Mg2C3 (C2/m), Si on C's site, site 2a at 0 0 0 / HSE06 / (0/1−) acceptor level above the valence band: 1.62 eV / (0/1−) acceptor level below the conduction band: 0.68 eV / (1−/2−) double acceptor level above the valence band: 1.90 eV / (1−/2−) double acceptor level below the conduction band: 0.40 eV
CsCdBr<sub>3</sub> (P6<sub>3</sub>/mmc), lithium-on-cadmium substitution (Li<sub>Cd</sub>) / r²SCAN+rVV10 with HSE06 band edges (remark: further charges may be stable) / (0/1−) acceptor level above the valence band: 1.21 eV / (0/1−) acceptor level below the conduction band: 2.91 eV
AgBi<sub>2</sub>InS<sub>5</sub> (Cmc2<sub>1</sub>), tin-on-indium substitution (Sn<sub>In</sub>) / r²SCAN with HSE06 band edges / (1+/1−) transition level above the valence band: 1.08 eV / (1+/1−) transition level below the conduction band: 0.78 eV
β-Ga<sub>2</sub>O<sub>3</sub> (C2/m), indium-on-gallium substitution complexed with a sulfur-on-oxygen substitution (In<sub>Ga</sub>–S<sub>O</sub>) / HSE06 (remark: In_Ga–S_O(+4) may not be converged) / (4+/2+) transition level above the valence band: 1.11 eV / (4+/2+) transition level below the conduction band: 3.07 eV
ZnO<sub>2</sub> (Pa-3), fluorine-on-oxygen substitution (F<sub>O</sub>) / HSE06 (remark: further charges may be stable) / (0/1−) acceptor level above the valence band: 1.08 eV / (0/1−) acceptor level below the conduction band: 3.39 eV
Cu<sub>2</sub>In<sub>2</sub>SeS<sub>3</sub> (C2), tin-on-indium substitution (Sn<sub>In</sub>) / r²SCAN with HSE06 band edges / (1+/0) donor level above the valence band: 1.05 eV / (1+/0) donor level below the conduction band: 0.03 eV
Sc<sub>4</sub>C<sub>3</sub> (I-43d), lithium interstitial defect (Li<sub>i</sub>) / r²SCAN with HSE06 band edges / (1+/0) donor level above the valence band: 1.01 eV / (1+/0) donor level below the conduction band: 0.00 eV
Ge<sub>7</sub>Si<sub>25</sub> (P1), vacancy on the silicon sublattice (V<sub>Si</sub>), 1a site at (0.87, 0.88, 0.13) / HSE06 / (0/1−) acceptor level above the valence band: 0.62 eV / (0/1−) acceptor level below the conduction band: 0.45 eV / (1−/2−) double acceptor level above the valence band: 0.86 eV / (1−/2−) double acceptor level below the conduction band: 0.20 eV
BiVO<sub>4</sub> (Pbcn), vanadium on the bismuth site / DD-RSH-CAM / (2+/1+) double donor level above the valence band: 0.58 eV / (2+/1+) double donor level below the conduction band: 3.93 eV / (1+/0) donor level above the valence band: 1.92 eV / (1+/0) donor level below the conduction band: 2.58 eV / (0/1−) acceptor level above the valence band: 3.62 eV / (0/1−) acceptor level below the conduction band: 0.89 eV
Sr3SbBO3 (P63/mmc), O on Sb's site / r²SCAN with HSE06 band edges / (1+/0) donor level above the valence band: 1.43 eV / (1+/0) donor level below the conduction band: 1.50 eV / (0/1−) acceptor level above the valence band: 2.29 eV / (0/1−) acceptor level below the conduction band: 0.63 eV
molybdenite (MoS<sub>2</sub>) (P6<sub>3</sub>/mmc), carbon-on-sulfur substitution complexed with a rhenium-on-molybdenum substitution (C<sub>S</sub>–Re<sub>Mo</sub>) / r2SCAN / (1+/0) donor level above the valence band: -0.07 eV / (0/1−) acceptor level above the valence band: 0.61 eV
K<sub>4</sub>SnO<sub>4</sub> (P-1), vacancy on the oxygen sublattice (V<sub>O</sub>), 2i site at (0.03, 0.8, 0.88) / DD-RSH-CAM (remark: further charges may be stable) / (2+/0) transition level above the valence band: 4.05 eV / (2+/0) transition level below the conduction band: 2.34 eV
BaGe<sub>2</sub>As<sub>2</sub> (P4<sub>2</sub>mc), hydrogen interstitial defect (H<sub>i</sub>) / r²SCAN+rVV10 with HSE06 band edges / (1+/1−) transition level above the valence band: 0.41 eV / (1+/1−) transition level below the conduction band: 0.28 eV
ordered Ba<sub>1.5</sub>Ca<sub>0.5</sub>Si (Ibam), interstitial barium (Ba<sub>i</sub>) / DD-RSH-CAM (remark: further charges may be stable) / (2+/1+) double donor level above the valence band: 0.23 eV / (2+/1+) double donor level below the conduction band: 0.00 eV / (1+/0) donor level above the valence band: 0.23 eV / (1+/0) donor level below the conduction band: 0.00 eV
KBePO<sub>4</sub> (Pna2<sub>1</sub>), fluorine-on-oxygen substitution (F<sub>O</sub>), 4a site at (0.01, 0.59, 0.01) / HSE06 / (1+/1−) transition level above the valence band: 4.45 eV / (1+/1−) transition level below the conduction band: 2.76 eV
BaTeS<sub>3</sub> (Pnma), vacancy on the sulfur sublattice (V<sub>S</sub>), crystallographic site 8d, x/a = 0.12, y/b = 0.51, z/c = 0.84 / DD-RSH-CAM (remark: further charges may be stable) / (2+/0) transition level above the valence band: 1.16 eV / (2+/0) transition level below the conduction band: 1.97 eV
ordered Mg<sub>0.25</sub>Cd<sub>0.75</sub>Te (Amm2), chromium-on-magnesium substitution (Cr<sub>Mg</sub>) / HSE06 / (1+/0) donor level above the valence band: 0.03 eV / (1+/0) donor level below the conduction band: 1.88 eV / (0/1−) acceptor level above the valence band: 1.47 eV / (0/1−) acceptor level below the conduction band: 0.45 eV
Ba2LaSbO6 (R-3), Zr on La's site / r²SCAN with HSE06 band edges (remark: further charges may be stable) / (1+/1−) transition level above the valence band: 4.33 eV / (1+/1−) transition level below the conduction band: 1.53 eV / (1−/3−) transition level above the valence band: 4.38 eV / (1−/3−) transition level below the conduction band: 1.48 eV
ordered Cd<sub>0.5</sub>Zn<sub>0.5</sub>Se (R3m), indium-on-cadmium substitution (In<sub>Cd</sub>) / HSE06 / (1+/0) donor level above the valence band: 1.71 eV / (1+/0) donor level below the conduction band: 0.02 eV
TbHo<sub>3</sub>S<sub>6</sub> (P2<sub>1</sub>/m), magnesium-on-holmium substitution (Mg<sub>Ho</sub>), Wyckoff 2e, x = 0.16, y = 0.25, z = 0.58 / r²SCAN with HSE06 band edges (remark: further charges may be stable; 4f levels left out) / (1+/1−) transition level above the valence band: 0.22 eV / (1+/1−) transition level below the conduction band: 1.68 eV
Ba<sub>3</sub>(BO<sub>3</sub>)P (P6<sub>3</sub>/mmc), silicon-on-boron substitution (Si<sub>B</sub>) / DD-RSH-CAM / (1+/0) donor level above the valence band: 1.07 eV / (1+/0) donor level below the conduction band: 1.81 eV / (0/1−) acceptor level above the valence band: 1.55 eV / (0/1−) acceptor level below the conduction band: 1.33 eV
Sr<sub>2</sub>ZnBiP (P2<sub>1</sub>/m), lithium-on-zinc substitution (Li<sub>Zn</sub>) / r²SCAN+rVV10 with HSE06 band edges / (0/1−) acceptor level above the valence band: 0.01 eV / (0/1−) acceptor level below the conduction band: 0.83 eV
smithsonite (ZnCO<sub>3</sub>) (R-3c), lithium-on-zinc substitution (Li<sub>Zn</sub>) / r²SCAN with HSE06 band edges (remark: further charges may be stable) / (0/1−) acceptor level above the valence band: 0.99 eV / (0/1−) acceptor level below the conduction band: 4.84 eV
Mg<sub>6</sub>SnO<sub>8</sub> (Fm-3m), aluminum-on-tin substitution (Al<sub>Sn</sub>) / r²SCAN with HSE06 band edges (remark: further charges may be stable; The perfect crystal gains by a distortion that a defect or a carrier set off in another calculation, so it is probably unstable at 0 K, and these numbers are for the undistorted form) / (0/1−) acceptor level above the valence band: 1.66 eV / (0/1−) acceptor level below the conduction band: 3.91 eV
stannite Cu<sub>2</sub>CdSnSe<sub>4</sub> (I-42m), lithium-on-cadmium substitution (Li<sub>Cd</sub>) / r²SCAN with HSE06 band edges / (0/1−) acceptor level above the valence band: 0.04 eV / (0/1−) acceptor level below the conduction band: 0.57 eV
zinc-blende ZnSe (F-43m), Cl on Se's site next to Cl on Se's site / r2SCAN (remark: the host may rearrange around Cl_Se–Cl_Se(0)) / (2+/0) transition level above the valence band: 1.61 eV
ordered CdTe<sub>0.2</sub>S<sub>0.8</sub> (I-4m2), europium-on-cadmium substitution (Eu<sub>Cd</sub>), 2a site at (0, 0, 0) / r²SCAN+rVV10 with HSE06 band edges / (1+/0) donor level above the valence band: 0.46 eV / (1+/0) donor level below the conduction band: 0.92 eV
Cu<sub>2</sub>HgGeSeS<sub>3</sub> (Cm), nickel-on-copper substitution (Ni<sub>Cu</sub>) / r²SCAN with HSE06 band edges / (1+/0) donor level above the valence band: 0.68 eV / (1+/0) donor level below the conduction band: 0.27 eV
Sr<sub>6</sub>Sc<sub>2</sub>Al<sub>4</sub>O<sub>15</sub> (C2), aluminum on the scandium site (Al<sub>Sc</sub>) / DD-RSH-CAM / (2+/0) transition level above the valence band: 1.96 eV / (2+/0) transition level below the conduction band: 5.49 eV / (0/2−) transition level above the valence band: 6.52 eV / (0/2−) transition level below the conduction band: 0.93 eV
α-Al2O3 (R-3c), Ca on Al's site next to N on O's site / HSE06 (remark: Ca_Al–N_O(+4) can rearrange into a lower defect; Ca_Al–N_O(+4) may not be converged; the host may rearrange around Ca_Al–N_O(+2); the host may rearrange around Ca_Al–N_O(+4)) / (4+/2+) transition level above the valence band: 0.42 eV / (4+/2+) transition level below the conduction band: 7.68 eV
Zr<sub>2</sub>ON<sub>2</sub> (P1), vacancy on the oxygen sublattice (V<sub>O</sub>), 1a site at (0.52, 0.06, 0.84) / DD-RSH-CAM (remark: further charges may be stable) / (2+/1+) double donor level above the valence band: 1.75 eV / (2+/1+) double donor level below the conduction band: 1.19 eV / (1+/0) donor level above the valence band: 2.25 eV / (1+/0) donor level below the conduction band: 0.69 eV
CsTmZnSe<sub>3</sub> (Cmcm), lithium-on-zinc substitution (Li<sub>Zn</sub>) / HSE06 (remark: further charges may be stable; 4f levels left out) / (1+/1−) transition level above the valence band: 0.17 eV / (1+/1−) transition level below the conduction band: 2.90 eV